First-principles data

At the r²SCAN level, Cu$_2$MgY(10$\bar{1}$0) surface in #194 (top layer half a plane of Mg, then YCu$_2$) shows an average surface stress (f$_{xx}$ + f$_{yy}$)/2 (positive in tension) of 1.1 N/m.